Calculated properties

compound	symmetry	method	result
trigonal In2Ag4Mg3	P-3m1	r2SCAN meta-GGA	bare plasma frequency ωpl 6.66 eV; rms electron group velocity at EF 12.8 ×10⁵ m/s; ρλ 14.5 ×10⁻¹⁶ Ω m²; lowest free-carrier plasma energy 5.85 eV; ħω_p (max) 7.04 eV; resistivity scaling figure of merit ρλ for the best axis 13.2 ×10⁻¹⁶ Ω m²
tetragonal PdNi2Mg3	P4/mmm	r2SCAN meta-GGA	bare plasma frequency ωpl 5.98 eV; rms electron group velocity at EF 8.21 ×10⁵ m/s; ρλ 11.8 ×10⁻¹⁶ Ω m²; lowest free-carrier plasma energy 5.93 eV; ħω_p (max) 6.01 eV; resistivity scaling figure of merit ρλ for the best axis 11.4 ×10⁻¹⁶ Ω m²
tetragonal Zn2EuGe2	P4/nmm	r2SCAN meta-GGA	bare plasma frequency ωpl 4.01 eV; rms electron group velocity at EF 6.50 ×10⁵ m/s; ρλ 22.4 ×10⁻¹⁶ Ω m²; lowest free-carrier plasma energy 0.87 eV; ħω_p (max) 4.87 eV; resistivity scaling figure of merit ρλ for the best axis 15.3 ×10⁻¹⁶ Ω m²
Zr7Sn	Fm-3m	r2SCAN meta-GGA	bare plasma frequency ωpl 4.24 eV; rms electron group velocity at EF 3.44 ×10⁵ m/s; ρλ 10.4 ×10⁻¹⁶ Ω m²
tetragonal Ga3Ir4Sc	P4/mmm	r2SCAN meta-GGA	bare plasma frequency ωpl 3.78 eV; rms electron group velocity at EF 5.82 ×10⁵ m/s; ρλ 22.2 ×10⁻¹⁶ Ω m²; lowest free-carrier plasma energy 3.38 eV; ħω_p (max) 4.49 eV; resistivity scaling figure of merit ρλ for the best axis 13.7 ×10⁻¹⁶ Ω m²
tetragonal Al4Ga2PdCa	P4/mmm	r2SCAN meta-GGA	bare plasma frequency ωpl 5.34 eV; rms electron group velocity at EF 8.71 ×10⁵ m/s; ρλ 15.8 ×10⁻¹⁶ Ω m²; lowest free-carrier plasma energy 4.67 eV; ħω_p (max) 5.65 eV; resistivity scaling figure of merit ρλ for the best axis 14.3 ×10⁻¹⁶ Ω m²
orthorhombic AgNi2Ba2	Immm	r2SCAN meta-GGA	bare plasma frequency ωpl 2.92 eV; rms electron group velocity at EF 4.11 ×10⁵ m/s; ρλ 26.3 ×10⁻¹⁶ Ω m²; lowest free-carrier plasma energy 1.71 eV; ħω_p (max) 3.50 eV; resistivity scaling figure of merit ρλ for the best axis 20.1 ×10⁻¹⁶ Ω m²
cubic Al12NiLa4	Im-3m	r2SCAN meta-GGA	bare plasma frequency ωpl 2.92 eV; rms electron group velocity at EF 4.57 ×10⁵ m/s; ρλ 29.5 ×10⁻¹⁶ Ω m²